Calculations on AgMnInTe₃ in Cm with r²SCAN+rVV10 yield a highest phonon frequency of 210 cm-1, a highest longitudinal phonon frequency at gamma of 210 cm-1, a mean phonon frequency of 111 cm-1, a Debye temperature of the mean phonon frequency of 212 K, a widest phonon gap of 0 cm-1 and a zero point energy of 20.6 meV/atom.

Calculations on MgPdSn in Pnma with r2SCAN yield a unscreened plasma energy of free electrons of 4.86 eV, a least unscreened plasma energy over polarisations of 3.94 eV, a lowest plasmon of 13.27 eV, a plasmonic quality −ε1/ε2 at 633 nm of 0.71, a sunlight absorbed by an opaque piece of 35 % and a daylight through a 10 nm film of 35 %.

Calculations on Nb₂RuPt₆ in C2/m with r2SCAN yield a reflectance (450 nm) of 63 %, a reflectance (550 nm) of 60 %, a reflectance (633 nm) of 60 % and a reflectance (650 nm) of 61 %.

With r²SCAN with HSE06 band edges, we obtain for Cr on Ge(001) an electron barrier of 0.696 eV and a hole barrier of -0.0435 eV.

With r2SCAN, we obtain for La₄RuRh₂ in C2/m a superconducting temperature at other mu star (0.10) of 0.39 K and a superconducting temperature at other mu star (0.16) of 0.00 K.

With r²SCAN with HSE06 band edges, we obtain for the V_Be defect in BeSiAsP in Cc (remark: further charges may be stable) a transition level above valence band (-1/-2) of 0.74 eV and a transition level below conduction band (-1/-2) of 0.97 eV.

With r2SCAN, we obtain for IrB in P63/mmc a volume of 10 Å³ per atom.

With vdW-DF2, we obtain for TiPtCu in P4/nmm a density of states within about 0.2 eV of the Fermi level of 0.483 states/eV per atom.

Calculations on melt-quenched amorphous Te₆₄.₂As₂₇Se₈.₈ with a learned potential yield a density of 5.428 g/cm³, a number density of 29.956 atoms/nm³ and a mean coordination of 2.487.

With r2SCAN, we obtain for the (001) surface plane of ZrMnSi in Pnma (top layer Zr, then Si) an outer atoms move out from slab middle (Zr) of -0.13 Å.

Calculations on Cu₂Mg₉Zn₁₄Te₂₄ in Pm with DD-r²SCANH with spin-orbit coupling yield an excess of the least direct gap over the band gap by DD-r2SCANH of 0.00 eV.

With r2SCAN, we obtain for MgRhPt₂B in P4/mmm a field gradient Vzz (B) of -0.10 ×10²¹ V/m², a field gradient's asymmetry (B) of 0.00, a quadrupole coupling size (B) of 0.093 MHz and a highest NQR line (B) of 0.047 MHz.